crystal	space group	theory	result
orthorhombic NbMo$_2$Rh	Ama2	HSE	unit cell volume 249.5 Å³; number of formula units Z 4
rhombohedral Mg$_2$PSe	R3m	r²SCAN	cell volume V (hexagonal axes, 24 atoms) 471.4 Å³